Simulation summary

| formula | space group | system | method | remark | result |
|---|---|---|---|---|---|
| Pm-3m ZrIr3(110) on I4/mmm Bi2O2Se(103) | - | - | r2SCAN+rVV10 | this method failed a lab check: work of separation | work of separation per unit area 2.37 J m⁻² |
| intermetallic La$_2$MgPt$_2$Zn$_3$ | #8 | - | DFT-r2SCAN | - | unscreened Drude ħω_p 3.50 eV; lowest unscreened intraband plasma energy over electric-field directions 2.56 eV; lowest plasmon excitation energy 12.57 eV; α$_s$ (opaque sample) 42 %; visible transmittance T$_{vis}$ at a film thickness of 10 nm 23 %; energy width ΔE of the hyperbolic window 0.00 eV |
| actinium silver indium fluoride AcAg$_2$InF$_8$ | #10 | - | DFT-r2SCAN | - | average volume per atom 15.3 Å^3/atom |
| intermetallic SrPtCuZn | #160 | - | HISS+SOC | - | average volume per atom 21.9 Å^3/atom |
| titanium molybdenum nitride TiMo$_2$N$_4$ | #8 | - | DFT-HSE06 | - | calculated bandgap energy 0.00 eV |
| La3(BO3)S3 | P-1 | at 300 K | DFT-r2SCAN | - | frequency at 50% cumulative lattice thermal conductivity 45 cm-1; frequency at 90% cumulative lattice thermal conductivity 115 cm-1 |
| indium bismuth sulfide InBiS$_2$ | #12 | (010)-oriented surface, t$_{film}$ = 5.6 Å | SevenNet-l3i5 (machine-learned potential) | - | surface formation energy 0.28 J m⁻² |
| Al2CS | I-42d | C on S's site | DFT-HSE06 | further charges may be stable | transition level ε(2+/4+) measured from the VBM 0.30 eV; transition level ε(2+/4+) measured down from the CBM 2.23 eV; transition level ε(−/2+) measured from the VBM 0.86 eV; transition level ε(−/2+) measured down from the CBM 1.66 eV; transition level ε(2−/−) measured from the VBM 1.44 eV; transition level ε(2−/−) measured down from the CBM 1.08 eV |
| Cu$_2$GeNiS$_4$ | #5 | - | DFT-r2SCAN | - | Bader volume averaged over Cu sites 13.3 Å^3; Bader volume averaged over Ni sites 12.9 Å^3; Bader volume averaged over Ge sites 13.2 Å^3; Bader volume averaged over S sites 22.7 Å^3 |
| intermetallic MgCuAl$_3$ | #62 | - | r2SCAN+rVV10 | - | crystal elongation from the Wulff construction 1.07; flatness of the minimum-surface-energy crystal shape 1.09; fraction of the Wulff shape covered by the predominant {hkl} family 28 %; average surface energy of the equilibrium crystal shape 1.164 J m⁻²; E$_f$ of a 5 nm nanoparticle 0.049 eV/atom; sphericity (Wulff construction) 0.96 |
| indium monophosphide | - | interstitial Ag atom, in the growth environment that most promotes this defect | r2SCAN+rVV10 with HSE06 band edges | - | defect formation energy with E$_F$ halfway between the VBM and CBM 1.31 eV |
| calcium sodium selenide CaNa$_2$Se$_2$ | #164 | - | revM06 | - | calculated lowest direct bandgap 4.744 eV |